Formula & Space group & Functional & m$_h$* at 7° from [01−1] [mₑ] & m$_h$ at 25° to the (100) plane normal [mₑ] & m$_h$* at 6° from [111] [mₑ] \\
\hline
triclinic YPTeS$_3$ & #2 & r2SCAN+rVV10 & 1.9 & 2.5 & 3.7 \\